Simulation summary

| Compound | Symmetry | Theory | Formation energy relative to the convex hull [meV atom⁻¹] | Cohesive energy (E_coh) [eV atom⁻¹] | Density of states at the Fermi level [per eV per atom] | γ_bare [mJ/(mol K²)] | Mass per unit volume [g/cm^3] | DFT+SOC formation energy [eV atom⁻¹] |
|---|---|---|---|---|---|---|---|---|
| Ca3Pt2As4 | C2/m | r2SCAN meta-GGA | 68 | 4.27 | 0.34 | 7.11 | 6.89 | -1.022 |